Computed values

V<sub>5</sub>IrGa<sub>2</sub> (No. 139) / PBEsol / unit cell volume (16 atoms) 213.5 Å³
Rb<sub>2</sub>SnTeO<sub>6</sub> (No. 146) / PBEsol / unit-cell volume (hexagonal axes) 500.2 Å³ / number of formula units Z 3
Li3Zn2Be8B3O16 (Pc) / r2SCAN / volume of the conventional unit cell (Z = 2) 481.9 Å³
Sn<sub>9</sub>W<sub>4</sub>S<sub>23</sub> (No. 143) / HSE06+D3 / unit cell volume (Z = 1) 770.0 Å³ / volume per atom 21.39 Å³
CuMnS<sub>2</sub> (No. 51) / r2SCAN / unit cell volume (Z = 2) 138.9 Å³
Na<sub>2</sub>PbCl<sub>6</sub> (No. 164) / optB86b-vdW (remark: doubtful: it relaxed to a cell whose proportions differ from the given one's by over 8%) / unit cell volume 251.3 Å³ / number of atoms in the cell 9
Mo<sub>2</sub>RuCu (No. 99) / MACE-MPA-0 (machine-learned potential) / cell volume V 57.09 Å³ / number of formula units Z 1 / volume per atom 14.27 Å³
Ca<sub>5</sub>Ir<sub>3</sub>S<sub>12</sub> (No. 189) / HSE06 / unit-cell volume 401.0 Å³ / number of atoms in the cell 20
Hf<sub>4</sub>Ti<sub>2</sub>Ge<sub>3</sub>C<sub>3</sub> (No. 15) / r2SCAN / unit cell volume 718.6 Å³ / number of atoms in the cell 48
Cr<sub>3</sub>IrN (No. 221) / PBEsol / unit cell volume (Z = 1) 53.57 Å³ / volume per atom 10.71 Å³
HfTaTeI<sub>7</sub> (No. 2) / r2SCAN+D4 / conventional cell volume (Z = 2) 784.6 Å³
BaCu<sub>2</sub>AgIn (No. 107) / r2SCAN / cell volume V 231.4 Å³ / number of formula units Z 2
ScIrGa<sub>2</sub> (No. 11) / r2SCAN+SOC / unit cell volume 133.7 Å³ / number of atoms in the cell 8
TiAu<sub>4</sub> (No. 87) / PBEsol / unit-cell volume 164.8 Å³ / number of atoms in the cell 10 / volume per atom 16.48 Å³
FeI<sub>2</sub> (No. 12) / rVV10 / conventional cell volume (6 atoms) 188.1 Å³
Y<sub>4</sub>Cu<sub>2</sub>S (No. 12) / r2SCAN / volume of the unit cell (Z = 2) 331.9 Å³
Fe<sub>3</sub>Pt<sub>2</sub>Ni (No. 12) / HSE06 / cell volume 163.9 Å³ / number of atoms in the cell 12
SrPbCu4O6 (C2/m) / r2SCAN / unit-cell volume 323.4 Å³ / number of formula units Z 2
ScSb<sub>2</sub>O<sub>4</sub>Cl (No. 123) / r2SCAN / unit cell volume 117.7 Å³ / number of atoms in the cell 8 / volume per atom 14.71 Å³
CdSe (Cmcm) / LDA / volume of the unit cell (8 atoms) 189.9 Å³
RuCo3Si8 (Cmmm) / PBEsol / conventional cell volume (Z = 2) 313.6 Å³ / volume per atom 13.07 Å³
Ba<sub>2</sub>SrWO<sub>6</sub> (No. 12) / r2SCAN / unit cell volume (Z = 2) 316.8 Å³
Ba2STe (R3m) / r2SCAN / cell volume (hexagonal axes, 12 atoms) 610.0 Å³ / volume per atom 50.83 Å³
SnB<sub>3</sub> (No. 166) / PBEsol / unit-cell volume (hexagonal axes, Z = 6) 284.4 Å³ / volume per atom 11.85 Å³
BeSn(PO<sub>4</sub>)<sub>2</sub> (No. 81) / r2SCAN+rVV10 / cell volume V (12 atoms) 164.3 Å³ / volume per atom 13.69 Å³
CoPt (P4/nmm) / EAM (force field) / volume of the unit cell 51.68 Å³ / number of atoms in the cell 4
CsPd<sub>2</sub>GeAs (No. 11) / r2SCAN / volume of the unit cell 269.0 Å³ / number of atoms in the cell 10
LaYO2 (R-3m) / r2SCAN / volume of the conventional unit cell (hexagonal axes, 12 atoms) 250.7 Å³ / volume per atom 20.89 Å³
Hg<sub>4</sub>MgSe<sub>2</sub>Te<sub>3</sub> (No. 160) / MACE-MPA-0 (machine-learned potential) / cell volume (hexagonal axes) 1017 Å³ / number of formula units Z 3
In2Au4SbBi (Cmme) / PBEsol / volume of the unit cell 735.3 Å³ / number of formula units Z 4
α-Cu<sub>2</sub>P<sub>2</sub>O<sub>7</sub> / r2SCAN / conventional cell volume (Z = 4) 492.4 Å³
TiPtPd<sub>2</sub> (No. 123) / EAM (force field) / unit-cell volume (4 atoms) 62.05 Å³